{"formula": "monoclinic yttrium niobate", "xc": "HSE06 hybrid DFT", "cell volume (Z = 4) [Å³]": 293.4}
{"formula": "Cd₆SSeTe₄", "sg": "P3m1", "xc": "r2SCAN+D3(BJ)-ATM", "volume of the unit cell [Å³]": 383.5, "number of atoms in the cell": 12, "volume per atom [Å³]": 31.96}